Calculated properties

crystal, symmetry, case, method, volume change on inserting one Au atom [Å3], Au-induced change in net cell magnetic moment (one atom added) [μB]
IrN2, P21/c, interstitial Au, r2SCAN, 27.2, 0.85